Calculated properties

At the r2SCAN meta-GGA level, monoclinic Ti$_{3}$Ni$_{2}$Rh [P2/m] shows a Ti 3d partial density of states at the Fermi level per eV per Ti atom of 1.09, a Ni 3d partial density of states at the Fermi level per eV per Ni atom of 0.51 and a Rh 4d partial density of states at the Fermi level per eV per Rh atom of 0.29. According to r2SCAN+rVV10, P-3m1 ZrTe2(0001) on Fm-3m Cs2SnCl6(110) has a minimum atom–atom distance between film and substrate of 3.52 Å and an interface dipole of -0.00965 eV. At the r2SCAN meta-GGA level, tetragonal MgIr$_{2}$B$_{2}$ [I4/mmm] shows a mean atoms-in-molecules (AIM) charge on Mg of 1.67 e, a mean atoms-in-molecules (AIM) charge on Ir of -0.89 e and a mean atoms-in-molecules (AIM) charge on B of 0.05 e. According to r2SCAN meta-GGA, KIr2F11 [I4/mcm] has an absolute local spin moment on Ir including SOC of 0.74 Bohr magnetons. According to r2SCAN meta-GGA, monoclinic Ti$_{2}$AlN [C2/m] has a calculated band gap E$_{g}$ of 0.00 eV. Experiment gives Ti2AlN (MAX phase, P63/mmc) a band gap of 0 eV (a metal, no gap). At the r2SCAN meta-GGA level, cubic Ho$_{4}$Rh$_{7}$Ge$_{6}$ [Im$\bar{3}$m] shows a minimum rhodium–germanium bond distance d$_{min}$ of 2.55 Å and a minimum holmium–rhodium bond distance d$_{min}$ of 2.94 Å. According to r2SCAN with independent particles and HSE06's gap, at long wavelengths, rhombohedral Li$_{2}$Nb$_{4}$O$_{11}$ [R3c] (gap: HSE06, wavelength: 589, thickness: 500) has a static refractive index in the independent-particle approximation of 2.20 and a Δn(ω→0) in the IPA of 0.051. At the HISS level, 1T-NbTe$_{2}$ (ε_[11$\bar{2}$0] = -0.8%, uniaxial) shows an electronic DOS in a window of about ±0.2 eV centered on the Fermi energy of 0.477 states/eV per atom and an average Fermi velocity of 6.026 10⁵ m/s. According to r2SCAN meta-GGA, Hg at the Al position (Hg$_{Al}$) in monoclinic Ga$_{5}$AlAs$_{2}$Sb$_{4}$ [Pm] (1 out of 4) has a lattice parameter a of 7.350 Å, a length of lattice vector b of 4.226 Å, a unit-cell parameter c of 10.40 Å, an average distance from the dopant site to its 4 nearest neighbors of 2.689 Å and a relative change in mean atomic volume of 0.538 %. At the HSE06 hybrid DFT level, C at the N position (C$_{N}$) in AlN shows a metastable trap level E$_{t}$ − E$_{v}$ (2+/3+) of 0.47 eV and a metastable trap depth E$_{c}$ − E$_{t}$ (2+/3+) of 5.12 eV. According to r2SCAN meta-GGA, Zr6Ga2B [P-62m] has a lightness (L*) of 77, a CIELAB a* of 3, a CIELAB b* of 5 and a C*$_{ab}$ of 6. At the TM level, UCo4B [P6/mmm] (remark: doubtful) shows a net magnetic moment μ of 0.13 Bohr magnetons per atom. According to r2SCAN meta-GGA, stannite Cu$_{2}$CdSnSe$_{4}$ [I$\bar{4}$2m] has a modulus of rigidity of 21.9 GPa, a Young's modulus (Y) of 58.7 GPa, a Poisson ratio (ν) of 0.34, a density of 5.70 g/cm3, a B of 60.3 GPa and a universal elastic anisotropy (A$_{U}$) of 0.97. Experimentally, it has a density of 5.77 g/cm³ (stannite, 298 K). At the r2SCAN with HSE06 band edges level, Al at the Ti position (Al$_{Ti}$) in monoclinic SrTiSiO$_{5}$ [C2/c] (under the most favorable growth conditions for the defect) shows an E$_{form}$ at the VBM (q = 0) of 1.62 eV and an E$_{form}$ at the VBM (q = -1) of 2.77 eV. According to r2SCAN with spin–orbit coupling, tetragonal Ti$_{3}$TaPd$_{2}$ [P4/mmm] has an orbital magnetic moment of palladium with spins along c of 0.001 Bohr magnetons and an orbital contribution to the Pd magnetic moment with spins oriented along the a axis of -0.003 Bohr magnetons. According to DFT-LDA, Zn4InAlO7 [P63/mmc] has an electron band mass of 0.23 m₀. According to r2SCAN+D3(BJ), orthorhombic Sr$_{9}$Cd$_{4}$Bi$_{9}$ [Pbam] (biaxial ε$_{∥}$ = +2%, (010) plane) has a V/N of 35.2 Å3/atom. At the r2SCAN meta-GGA level, tetragonal La$_{2}$YAg$_{2}$ [P4/mbm] shows a La 5d orbital occupancy per atom of 2.4, a DOS-weighted average of E − E$_{F}$ over occupied La 5d states of -1.42 eV, a La 4f orbital occupancy per atom of 0.1, a DOS-weighted average of E − E$_{F}$ over occupied La 4f states of -1.35 eV, an Y 4d orbital occupancy per atom of 1.8 and a DOS-weighted average of E − E$_{F}$ over occupied Y 4d states of -0.98 eV. At the r2SCAN meta-GGA level, tetragonal CuAl$_{3}$P$_{2}$Se$_{2}$ [P$\bar{4}$m2] (at a temperature of 600 K) shows a median heat-carrier MFP of 18 nm, a median velocity of the phonons responsible for heat conduction of 2.6 km/s and a median τ of heat-carrying phonons of 8.3 ps. According to r2SCAN meta-GGA, monoclinic PtIn$_{2}$ [C2/m] has a Pt 5d partial density of states at the Fermi level per eV per Pt atom of 0.18, an In 5s partial density of states at the Fermi level per eV per In atom of 0.077 and an In 5p partial density of states at the Fermi level per eV per In atom of 0.28. According to r2SCAN meta-GGA, monoclinic Mg$_{2}$Rh$_{2}$Ge$_{3}$ [C2/m] has an elastic stiffness constant C$_{46}$ of -2.6 GPa. According to HSE06 hybrid DFT, orthorhombic Mn$_{2}$SiO$_{5}$ [Pnnm] has a largest sphere-integrated Mn moment magnitude of 3.31 Bohr magnetons. According to PET-OMat-S (machine-learned potential), rhombohedral Hf$_{3}$RuC$_{2}$N$_{2}$ [R$\bar{3}$m] has a minimum optical phonon frequency ω$_{min}$ at the Γ point (imaginary modes negative) of 83.53 cm⁻¹. At the r2SCAN with HSE06 band edges level, Li at the Zn position (Li$_{Zn}$) in triclinic BaZnP$_{2}$O$_{7}$ [P$\bar{1}$] (remark: further charges may be stable) shows an acceptor ionization energy (−/0) of 1.71 eV and a trap depth E$_{c}$ − E$_{t}$ (−/0) of 4.80 eV.